Computed values

Sc2GaS4 (Fd-3m)
functional: r2SCAN meta-GGA
volume of the unit cell (56 atoms): 1148 Å³
volume per atom: 20.50 Å³

ScV3N4 (Cmmm)
functional: HSE06 hybrid DFT
volume of the unit cell: 143.7 Å³
number of formula units Z: 2

BaScNi4P4 (P4/mmm)
functional: r2SCAN meta-GGA
volume of the unit cell: 155.3 Å³
number of atoms in the cell: 10

CoPtNi2Si4 (I4mm)
functional: HISS
volume of the unit cell: 187.1 Å³
number of formula units Z: 2

SrSiNb2O8 (C2/m)
functional: GGA-PBEsol
volume of the unit cell (24 atoms): 343.2 Å³

beta′-ZnAg (Pm-3m)
functional: PW91
volume of the unit cell (Z = 1): 31.93 Å³

SbTaS4 (Cm)
functional: DFT-LDA
volume of the unit cell (Z = 2): 247.3 Å³

Ir4GeSi3 (Pm)
functional: PET-OMat-S (machine-learned potential)
volume of the unit cell: 119.5 Å³
number of formula units Z: 1
volume per atom: 14.93 Å³

CdAlBiTe (Pmn21)
functional: r2SCAN+rVV10
volume of the unit cell: 264.2 Å³
number of atoms in the cell: 8

ZnIn2O2Se2 (C2)
functional: HSE06 hybrid DFT
volume of the unit cell (14 atoms): 304.6 Å³

KNa2Sb (Fm-3m)
functional: HSE06 hybrid DFT
volume of the unit cell (Z = 4): 461.1 Å³

monoclinic Ba2BiTaO6
functional: PET-OMAD-S (machine-learned potential)
volume of the unit cell (20 atoms): 311.4 Å³
volume per atom: 15.57 Å³

La2Zn2Ga (C2/m)
functional: r2SCAN meta-GGA
volume of the unit cell (20 atoms): 479.6 Å³

Hf4ZnAlC2 (P-6m2)
functional: SevenNet-0 (machine-learned potential)
volume of the unit cell: 134.4 Å³
number of formula units Z: 1

NaSnSb (P3m1)
functional: r2SCAN meta-GGA
volume of the unit cell: 96.33 Å³
number of atoms in the cell: 3

CrVO3 (R32)
functional: r2SCAN+U
volume of the unit cell (hexagonal axes, 30 atoms): 298.2 Å³

Pr5Si2O8(SeO3)3F (P-1)
functional: r2SCAN meta-GGA
volume of the unit cell (Z = 2): 789.0 Å³
volume per atom: 14.09 Å³

LaNi9Si4 (I4/mcm)
functional: r2SCAN meta-GGA
volume of the unit cell (56 atoms): 690.5 Å³
volume per atom: 12.33 Å³

Co2FeGa (Fm-3m)
functional: vdW-DF2
volume of the unit cell (Z = 4): 200.8 Å³

In4Al2NAs5 (Pm)
functional: HSEsol
volume of the unit cell (12 atoms): 281.1 Å³
volume per atom: 23.43 Å³

KTh2Te6 (Amm2)
functional: r2SCAN+rVV10
volume of the unit cell (18 atoms): 641.7 Å³

Ca4PdO6 (R-3c)
functional: r2SCAN meta-GGA
volume of the unit cell (hexagonal axes, 66 atoms): 834.2 Å³

ordered Mg0.25Zn0.75Se (Pm)
functional: GGA-PBEsol
volume of the unit cell: 186.7 Å³
number of atoms in the cell: 8
volume per atom: 23.33 Å³

Ti4VIr3 (I4/mmm)
functional: PET-OMat-S (machine-learned potential)
volume of the unit cell (Z = 2): 238.0 Å³
volume per atom: 14.88 Å³

InSeCl (P3m1)
functional: r2SCAN+rVV10
volume of the unit cell (3 atoms): 90.39 Å³

RbKRhF6 (F-43m)
functional: GGA-PBEsol
volume of the unit cell (36 atoms): 593.5 Å³

half-Heusler TiNiGe (F-43m)
functional: r2SCAN meta-GGA
volume of the unit cell: 177.5 Å³
number of formula units Z: 4
volume per atom: 14.79 Å³

ordered CdTe0.5Se0.5 (I-42d)
functional: r2SCAN+rVV10
volume of the unit cell: 502.1 Å³
number of atoms in the cell: 16

beta-Zr (Im-3m)
functional: GGA-PBE
volume of the unit cell: 45.59 Å³
number of atoms in the cell: 2
volume per atom: 22.79 Å³

PdHf2Te2 (I4/mmm)
functional: GGA-PBEsol
volume of the unit cell (Z = 2): 215.7 Å³

K (Im-3m)
functional: DFT-LDA
volume of the unit cell (2 atoms): 125.0 Å³

Ti4VGa3 (I4/mcm)
functional: GGA-PBEsol
volume of the unit cell (Z = 4): 488.5 Å³